First-principles data

Q: What does DFT (r2SCAN) give for a (100)-oriented surface of InGa3Al2As6 (C2) (d_slab = 6.1 Å)?
A: The surface electron affinity is 4.77 eV.

Q: What does hybrid DFT (HSE06) give for the (010) surface of BaSi2O4(OH)2·2H2O (P21/c) (ending in H (out of OH) over O, H, O (out of OH) and H, from the bulk band edges)?
A: The surface electron affinity is 0.74 eV.

Q: What does DFT (r2SCAN) give for a (101)-oriented surface of AgCuIn2S4 (I-4) (S termination above In, from the bulk band edges)?
A: The surface electron affinity is 5.09 eV.

Task: estimate the hybrid DFT (HSE06) result for a (021)-oriented surface of PuBr3-type DyCl3 (Cl termination above Dy, from the bulk band edges) (remark: 4f levels left out).
Answer: surface electron affinity 3.78 eV

Q: What does DFT (r2SCAN) give for a nanosheet of SnS2 (isotropic in-plane strain of +1%)?
A: The electron affinity is 5.20 eV.

Q: What does hybrid DFT (HSE06) give for a (001)-oriented surface of δ-Y2S3 (P21/m) (YS termination above S, from the bulk band edges)?
A: The surface electron affinity is 3.32 eV.

Q: What does hybrid DFT (HSE06) give for the (101) surface of chalcopyrite AgInS2 (I-42d) (ending in Ag over S, from the bulk band edges)?
A: The surface electron affinity is 4.79 eV.

Task: estimate the DFT (r2SCAN) result for a (001)-oriented surface of RbNaLi6Si2O8 (C2/m) (Rb termination above 2 O, from the bulk band edges).
Answer: surface electron affinity -1.47 eV

Task: estimate the DFT (PBEsol) result for a nanosheet of BiSbTe3.
Answer: electron affinity 4.38 eV

Q: What does TASK give for a (110) thin film of SrCaSn (slab thickness of about 11 Å)?
A: The electron affinity is 1.81 eV.

Q: What does r²SCAN+rVV10 give for a (011)-oriented surface of NiPS3 (C2/m) (S termination above S, NiP and S, from the bulk band edges)?
A: The surface electron affinity is 4.67 eV.

Task: estimate the DFT (r2SCAN) result for a (10-12)-oriented surface of TlScMo2O8 (P-3m1) (O termination above O, from the bulk band edges).
Answer: surface electron affinity 4.12 eV